Ca2NiN2 (C2/m) by MACE-MPA-0 (machine-learned potential) => volume of the conventional unit cell 307.9 Å³, number of atoms in the cell 20
Zn2TaN3 (Cmc21) by r2SCAN50 => volume of the conventional unit cell (24 atoms) 298.8 Å³
orthorhombic Zr3Mg (Cmcm, orthorhombic) by PET-MAD-S 1.6 (machine-learned potential) => volume of the conventional unit cell (16 atoms) 367.0 Å³
tetragonal Zn2HgSeTe2 (I-4m2, tetragonal) by PET-OMat-S+D3(BJ) (machine-learned potential) => volume of the conventional unit cell 340.7 Å³, number of atoms in the cell 12, volume per atom 28.39 Å³
orthorhombic Nb3KO8 (Cmcm, orthorhombic) by HSE06 => volume of the conventional unit cell 729.1 Å³, number of formula units Z 4
rhombohedral PbAgAu4La2 (R-3m, rhombohedral) by GGA-PBE => volume of the conventional unit cell (hexagonal axes, 24 atoms) 573.6 Å³
tetragonal Cu2ScP2 (I4/mmm, tetragonal) by r²SCAN => volume of the conventional unit cell (10 atoms) 143.2 Å³
hexagonal AlAg (P-6m2, hexagonal) by GGA-PBE => volume of the conventional unit cell (2 atoms) 33.84 Å³
cubic CdCaNaP (F-43m, cubic) by HSE06 => volume of the conventional unit cell 374.6 Å³, number of formula units Z 4
trigonal OsZr2Te2 (P-3m1, trigonal) by r2SCAN+rVV10 => volume of the conventional unit cell 130.8 Å³, number of formula units Z 1
orthorhombic AlTi2HfN (Cmcm, orthorhombic) by GGA-PBEsol => volume of the conventional unit cell (20 atoms) 290.1 Å³
orthorhombic Rb4IBr3F4 (Amm2, orthorhombic) by HISS => volume of the conventional unit cell 671.7 Å³, number of atoms in the cell 24, volume per atom 27.99 Å³
tetragonal AgLa2Ba (P4mm, tetragonal) by r²SCAN => volume of the conventional unit cell (Z = 1) 151.2 Å³
tetragonal Li5YF8 (I-4m2, tetragonal) by SevenNet-l3i5 (machine-learned potential) => volume of the conventional unit cell 292.9 Å³, number of atoms in the cell 28, volume per atom 10.46 Å³
6H-WFe2Ba3O9 by r2SCAN+U => volume of the conventional unit cell (Z = 2) 407.1 Å³
hexagonal SrGe2 (P6/mmm, hexagonal) by r²SCAN => volume of the conventional unit cell (Z = 1) 77.30 Å³
Li3MnCr2O6 (P-1) by r2SCAN+U => volume of the conventional unit cell 106.8 Å³, number of formula units Z 1
orthorhombic W3NbSi8 (Pmmm, orthorhombic) by HSE06 => volume of the conventional unit cell 163.4 Å³, number of formula units Z 1
orthorhombic InCuMg (Pnma, orthorhombic) by r²SCAN => volume of the conventional unit cell 235.3 Å³, number of atoms in the cell 12
orthorhombic CoW (Pmma, orthorhombic) by PET-MAD-S 1.6 (machine-learned potential) => volume of the conventional unit cell (4 atoms) 51.64 Å³
AgZnAlSe3 (Cm) by r2SCAN+D3(BJ) => volume of the conventional unit cell 283.3 Å³, number of formula units Z 2
tetragonal Zn2Rh3 (P4/mmm, tetragonal) by r²SCAN => volume of the conventional unit cell (Z = 2) 134.1 Å³
wurtzite CdSe (P6_3mc, hexagonal) by LDA => volume of the conventional unit cell 108.9 Å³, number of atoms in the cell 4
Sr2CuO2(CO3) (I4/m) by r2SCAN+U => volume of the conventional unit cell 913.7 Å³, number of formula units Z 8
tetragonal CuTc2U (P4/mmm, tetragonal) by r²SCAN => volume of the conventional unit cell (4 atoms) 61.60 Å³
tetragonal InKClBr (P4mm, tetragonal) by MACE-MPA-0 (machine-learned potential) => volume of the conventional unit cell (4 atoms) 123.8 Å³
hexagonal W2NbTaS8 (P-6m2, hexagonal) by rev-vdW-DF2 => volume of the conventional unit cell 223.9 Å³, number of atoms in the cell 12
orthorhombic AuKNaP (Ama2, orthorhombic) by r²SCAN => volume of the conventional unit cell 402.2 Å³, number of atoms in the cell 16
cubic AuS (Fm-3m, cubic) by GGA-PBE => volume of the conventional unit cell 145.8 Å³, number of formula units Z 4
β-PbLi by PET-MAD-S 1.6 (machine-learned potential) => volume of the conventional unit cell 44.55 Å³, number of atoms in the cell 2
Fe13Co2 (C2/m) by r²SCAN => volume of the conventional unit cell (Z = 2) 346.2 Å³
tetragonal Nb2Ge (P4/nmm, tetragonal) by HSE06 => volume of the conventional unit cell 101.9 Å³, number of formula units Z 2